Simulation summary

Formula; Space group; Theory; Density of states within about 0.2 eV of the Fermi energy [states/eV per atom]; Directionally averaged bare plasma frequency [eV]; Product of resistivity and electron mean free path, averaged over directions [10⁻¹⁶ Ω m²]
Cu4Al; Cmmm; DFT-PBEsol; 0.319; 7.708; 8.204